compound  symmetry  theory  result
Na₃Pb₂Cl₇  C2/m  DFT-r2SCAN  electronic dielectric constant 3.45
NaAuTe  Pmma  DFT-r2SCAN  electronic dielectric constant 6.67; frequency of the softest optical mode at the Brillouin-zone center 22 1/cm; frequency of the highest optical mode at the Γ point (LO–TO splitting included) 200 1/cm